When B2AsP [P-4m2] is calculated with G₀W₀@r²SCAN, with spin-orbit coupling where it matters, averaged at 300 K, over all directions, the average hole effective mass (G0W0) is 0.39 m0.